DFT results

## Li8PbO6 in R-3
r2SCAN meta-GGA results
Froehlich coupling parameter of the electron polaron: 2.56
polaron binding energy for electrons: 190 meV
polaron effective mass m*_p (electron): 1.2 m₀
hole–LO-phonon Fröhlich coupling α_h: 5.77
averaged LO-phonon energy E_LO: 72 meV

## Cd2Zn2TeSe3 in C2
r2SCAN+rVV10 and r2SCAN results
Froehlich coupling parameter of the electron polaron: 0.346
polaron binding energy for electrons: 9.1 meV
polaron effective mass m*_p (electron): 0.11 m₀
hole–LO-phonon Fröhlich coupling α_h: 0.740
binding energy of the hole polaron: 19 meV
averaged LO-phonon energy E_LO: 26 meV

## Na3TlO2 in Pnma
r2SCAN meta-GGA results
Froehlich coupling parameter of the electron polaron: 2.00
polaron binding energy for electrons: 98 meV
polaron effective mass m*_p (electron): 1.1 m₀
hole–LO-phonon Fröhlich coupling α_h: 4.66
binding energy of the hole polaron: 239 meV

## Na3AlAs2 in Ibam
r2SCAN meta-GGA results
Froehlich coupling parameter of the electron polaron: 0.936
polaron binding energy for electrons: 20 meV
polaron effective mass m*_p (electron): 0.21 m₀
averaged LO-phonon energy E_LO: 21 meV

## ZnCl2 in I-42d
r2SCAN+rVV10 and r2SCAN results
Froehlich coupling parameter of the electron polaron: 2.16
polaron binding energy for electrons: 59 meV
polaron effective mass m*_p (electron): 0.65 m₀
hole–LO-phonon Fröhlich coupling α_h: 4.24
binding energy of the hole polaron: 120 meV

## Ca3Ga3TaSi2O14 in P321
r2SCAN meta-GGA results
Froehlich coupling parameter of the electron polaron: 4.39
polaron binding energy for electrons: 223 meV
averaged LO-phonon energy E_LO: 47 meV

## Rb3BAs2 in C2/c
r2SCAN+rVV10 and r2SCAN results
Froehlich coupling parameter of the electron polaron: 2.33
polaron binding energy for electrons: 39 meV
polaron effective mass m*_p (electron): 0.78 m₀
hole–LO-phonon Fröhlich coupling α_h: 4.61
binding energy of the hole polaron: 80 meV
hole-polaron mass m_pol: 6.9 m₀

## Hf7ZrO16 in I-4m2
r2SCAN meta-GGA results
Froehlich coupling parameter of the electron polaron: 3.46
polaron binding energy for electrons: 215 meV
polaron effective mass m*_p (electron): 2.6 m₀
averaged LO-phonon energy E_LO: 59 meV

## C10H16Li4N2O10 in P-1
r2SCAN+rVV10 and r2SCAN results
Froehlich coupling parameter of the electron polaron: 10.7
averaged LO-phonon energy E_LO: 52 meV

## huntite-type NdAl3(BO3)4
r2SCAN meta-GGA results
Froehlich coupling parameter of the electron polaron: 6.71
averaged LO-phonon energy E_LO: 61 meV

## rock-salt AgBr in Fm-3m
r2SCAN meta-GGA results
Froehlich coupling parameter of the electron polaron: 1.52
polaron binding energy for electrons: 24 meV
polaron effective mass m*_p (electron): 0.29 m₀
hole–LO-phonon Fröhlich coupling α_h: 2.99
binding energy of the hole polaron: 49 meV
hole-polaron mass m_pol: 1.4 m₀

## TiP2S6 in R3
r2SCAN+rVV10 and r2SCAN results
Froehlich coupling parameter of the electron polaron: 1.38
polaron binding energy for electrons: 62 meV
hole–LO-phonon Fröhlich coupling α_h: 1.07
binding energy of the hole polaron: 47 meV
averaged LO-phonon energy E_LO: 44 meV

## BaAg2SnSe2S2 in C2
r2SCAN+rVV10 and r2SCAN results
Froehlich coupling parameter of the electron polaron: 1.00
polaron binding energy for electrons: 20 meV
polaron effective mass m*_p (electron): 0.33 m₀
hole–LO-phonon Fröhlich coupling α_h: 1.20
binding energy of the hole polaron: 24 meV
hole-polaron mass m_pol: 0.51 m₀

## Ag5AuF8 in I-4
r2SCAN meta-GGA results
Froehlich coupling parameter of the electron polaron: 5.73
hole–LO-phonon Fröhlich coupling α_h: 5.81
averaged LO-phonon energy E_LO: 26 meV

## In5As3S3 in Pmm2
r2SCAN+rVV10 and r2SCAN results
Froehlich coupling parameter of the electron polaron: 0.356
polaron binding energy for electrons: 8.1 meV
polaron effective mass m*_p (electron): 0.11 m₀
hole–LO-phonon Fröhlich coupling α_h: 0.718
binding energy of the hole polaron: 17 meV
hole-polaron mass m_pol: 0.39 m₀

## CaAl2SiN4 in Pmn21
r2SCAN meta-GGA results
Froehlich coupling parameter of the electron polaron: 0.947
polaron binding energy for electrons: 92 meV
polaron effective mass m*_p (electron): 0.51 m₀
hole–LO-phonon Fröhlich coupling α_h: 3.17
averaged LO-phonon energy E_LO: 95 meV